{"formula": "Hg3MgTe4", "sg": "R3m, No. 160", "xc": "CHGNet 0.3.0 (machine-learned potential)", "unit cell volume (hexagonal axes) [Å³]": 868.8, "number of formula units Z": 3}
{"formula": "Sc2IrNi", "sg": "Fm-3m, No. 225", "xc": "HSE06", "unit cell volume [Å³]": 258.9, "number of atoms in the cell": 16}
{"formula": "Zn2SSe", "sg": "P-4m2, No. 115", "xc": "PBEsol", "unit cell volume [Å³]": 83.11, "number of formula units Z": 1}
{"formula": "Li3Rh", "sg": "P6/mmm", "xc": "r2SCAN+D4", "unit cell volume (Z = 1) [Å³]": 55.32}
{"formula": "Hf15RuGe16", "sg": "Cm, No. 8", "xc": "PBEsol", "unit cell volume (Z = 2) [Å³]": 1130}
{"formula": "Ga2AlAs3", "sg": "Pm", "xc": "PET-OMat-S (machine-learned potential)", "unit cell volume [Å³]": 284.7, "number of formula units Z": 2}
{"formula": "PbAu2F8", "sg": "I422, No. 97", "xc": "r2SCAN", "unit cell volume (Z = 2) [Å³]": 369.8}
{"formula": "In5P4Sb", "sg": "Imm2, No. 44", "xc": "PBEsol", "unit cell volume [Å³]": 540.3, "number of formula units Z": 2}
{"formula": "NiCu2Be", "sg": "P4/mmm, No. 123", "xc": "PW91", "unit cell volume (4 atoms) [Å³]": 42.75, "volume per atom [Å³]": 10.69}
{"formula": "cubic CaF2", "xc": "r2SCAN+rVV10", "unit cell volume (Z = 4) [Å³]": 159.0}
{"formula": "HgIn2Se3", "sg": "C2/m, No. 12", "xc": "r2SCAN+rVV10", "unit cell volume [Å³]": 749.3, "number of formula units Z": 4}
{"formula": "PbN3I", "sg": "P2_1/m, No. 11", "xc": "r2SCAN", "unit cell volume [Å³]": 207.6, "number of formula units Z": 2}
{"formula": "Ba2CaWO6", "sg": "I4/m, No. 87", "xc": "r2SCAN", "unit cell volume [Å³]": 296.6, "number of formula units Z": 2}
{"formula": "TaNiCo2", "sg": "P4/mmm", "xc": "PBEsol", "unit cell volume [Å³]": 46.67, "number of formula units Z": 1}
{"formula": "Al5Bi2AsSe3", "sg": "Pmm2", "xc": "HSE06", "unit cell volume (Z = 1) [Å³]": 310.5, "volume per atom [Å³]": 28.23}
{"formula": "GeAs2S2Te2", "sg": "R3m, No. 160", "xc": "rev-vdW-DF2", "unit cell volume (hexagonal axes, 21 atoms) [Å³]": 499.2, "volume per atom [Å³]": 23.77}